Simulation summary

DFT (r2SCAN) run on LaPd2Ga2 (P4/nmm, tetragonal) (remark: elastically unstable) finished: density ρ = 8.32 g/cm³
DFT (r2SCAN) run on LiScCr2Si2 (P4mm, tetragonal) finished: density ρ = 3.55 g/cm³, energy above the lowest-energy combination of other phases = 129 meV per atom, crystal binding energy relative to isolated atoms = 3.95 eV/atom, DOS at EF = 0.47 per eV per atom
rev-vdW-DF2 run on Mo3N2 (R-3m, rhombohedral) finished: density ρ = 9.36 g/cm³, energy above the lowest-energy combination of other phases = 8 meV per atom, DOS at EF = 0.55 per eV per atom
a learned potential run on a-GeSiSeS (atomic ratio Ge:Si:Se:S = 31:20:8.8:40.2) finished: density ρ = 2.794 g/cm³, atomic number density ρ0 = 35.076 atoms/nm³, mean coordination number = 2.989
r2SCAN+rVV10 run on BaSc2RuSb (I4/mmm, tetragonal) finished: density ρ = 5.73 g/cm³, crystal binding energy relative to isolated atoms = 4.93 eV/atom, DOS at EF = 0.189 per eV per atom
DFT (r2SCAN) run on Na2BeGeSe2S2 (C2, monoclinic) finished: density ρ = 3.247 g/cm³, mean distance to the closest neighbouring atom = 2.334 Å, lattice parameter along the a axis = 8.991 Å, unit-cell parameter b = 8.795 Å, cell parameter along the c axis = 6.292 Å, interaxial angle β in the conventional cell = 134.0 degrees
r2SCAN+rVV10 run on a-AsTe (atomic ratio As:Te = 16:84) finished: density ρ = 5.627 g/cm³, E = 18.021 GPa, mean coordination number = 2.347, average nearest-neighbor bond length = 2.777 Å, formation energy = 0.126 eV/atom
DFT (r2SCAN) run on BaCd2S3 (Immm, orthorhombic) finished: density ρ = 5.187 g/cm³, mean distance to the closest neighbouring atom = 2.728 Å, lattice parameter along the a axis = 4.015 Å, unit-cell parameter b = 6.050 Å, cell parameter along the c axis = 12.08 Å, mean Cd-site bond distance (CN = 6) = 2.838 Å
r2SCAN+rVV10 run on amorphous Si64Ba36 oxide (remark: a learned potential made the glass) finished: density ρ = 3.77 g/cm³
DFT (r2SCAN) run on Sr2RhZrO6 (P-1) finished: density ρ = 5.98 g/cm³
r2SCAN+rVV10 run on Cu4Al6P16S (Fd-3m, cubic) finished: density ρ = 3.12 g/cm³, energy above the lowest-energy combination of other phases = 103 meV per atom, crystal binding energy relative to isolated atoms = 4.01 eV/atom, DOS at EF = 0.32 per eV per atom
r2SCAN+rVV10 run on a-In–Ga–Sn–Ge–O (22.2 at.% In, 7.3 at.% Ga, 6.1 at.% Sn, 2.7 at.% Ge and 61.8 at.% O) (remark: a learned potential made the glass) finished: density ρ = 6.367 g/cm³, E = 107.344 GPa, mean coordination of the cations = 5.428, average nearest-neighbor bond length = 2.077 Å, formation energy = -1.815 eV/atom
DFT (r2SCAN) run on Ba(SCN)2 (C2/c) finished: density ρ = 2.75 g/cm³, energy above the lowest-energy combination of other phases = 135 meV per atom, crystal binding energy relative to isolated atoms = 5.27 eV/atom
DFT (r2SCAN) run on CaGa4Al2 (Cmcm) finished: density ρ = 4.46 g/cm³
r2SCAN+rVV10 run on a-Si–Mg–O–N (25.8 at.% Si, 13.9 at.% Mg, 50.1 at.% O and 10.3 at.% N) (remark: a learned potential made the glass) finished: density ρ = 2.805 g/cm³, E = 115.357 GPa, mean coordination of the cations = 4.245, average nearest-neighbor bond length = 1.808 Å, formation energy = -2.629 eV/atom
r2SCAN+U run on K3CuPd2F9 (C2/m, monoclinic) finished: density ρ = 4.27 g/cm³
hybrid DFT (HSE06) run on Cd6SeTe5 (P3m1, trigonal) finished: density ρ = 5.608 g/cm³, mean distance to the closest neighbouring atom = 2.795 Å, lattice parameter along the a axis = 4.593 Å, cell parameter along the c axis = 22.55 Å, mean Se-site bond distance (CN = 4) = 2.730 Å
r2SCAN+U run on Yb2V2O7 (Fd-3m) finished: density ρ = 7.62 g/cm³
r2SCAN+rVV10 run on amorphous In60Ge26Sn14 oxide (remark: a learned potential made the glass) finished: density ρ = 6.310 g/cm³, E = 109.078 GPa, mean coordination of the cations = 5.450, average nearest-neighbor bond length = 2.065 Å, formation energy = -1.787 eV/atom
r2SCAN+rVV10 run on a-Al–Y–Hf–O–N (17.6 at.% Al, 13.4 at.% Y, 10.9 at.% Hf, 37.8 at.% O and 20.3 at.% N) (remark: a learned potential made the glass) finished: density ρ = 5.76 g/cm³
r2SCAN+rVV10 run on Y30Sn6Te30S (P1, triclinic), treated as non-magnetic finished: density ρ = 5.75 g/cm³, crystal binding energy relative to isolated atoms = 4.97 eV/atom, DOS at EF = 0.207 per eV per atom
DFT (r2SCAN) run on CaAl2Si2As2 (R-3m) finished: density ρ = 3.20 g/cm³, energy above the lowest-energy combination of other phases = 10 meV per atom, crystal binding energy relative to isolated atoms = 4.08 eV/atom
r2SCAN+rVV10 run on amorphous Sn60In26Ga14 oxide (remark: a learned potential made the glass) finished: density ρ = 6.559 g/cm³, E = 118.903 GPa, mean coordination of the cations = 5.676, average nearest-neighbor bond length = 2.074 Å, formation energy = -1.795 eV/atom
DFT (r2SCAN) run on KMn2N2 (I4/mmm, tetragonal) finished: density ρ = 3.88 g/cm³, energy above the lowest-energy combination of other phases = 32 meV per atom, crystal binding energy relative to isolated atoms = 3.81 eV/atom, DOS at EF = 0.82 per eV per atom